DFT results

AuPd2CuSn2 (space group P3m1, no. 156) by GAM -> unit-cell volume 106.4 Å³, number of formula units Z 1
SnS2 (space group Pa-3, no. 205) by OFR2 -> unit-cell volume 305.9 Å³, number of formula units Z 4
Mo2Mn3Si (space group P63/mmc, no. 194) by r²SCAN -> unit-cell volume (12 atoms) 155.5 Å³, volume per atom 12.96 Å³
HfVF6 (space group Fm-3m, no. 225) by HSE -> unit-cell volume (Z = 4) 543.1 Å³
SiO2 (space group I41/amd, no. 141) by r²SCAN -> unit-cell volume (12 atoms) 102.5 Å³, volume per atom 8.538 Å³
CuPd2Te2 (space group C2, no. 5) by r2SCAN+rVV10 -> unit-cell volume 412.8 Å³, number of formula units Z 4
AgSc2Te4 (space group R-3m, no. 166) by r²SCAN -> unit-cell volume (hexagonal axes, Z = 3) 611.5 Å³, volume per atom 29.12 Å³
CuAl2-type Ta2Ni (space group I4/mcm, no. 140) by GGA-PBEsol -> unit-cell volume (12 atoms) 182.5 Å³, volume per atom 15.21 Å³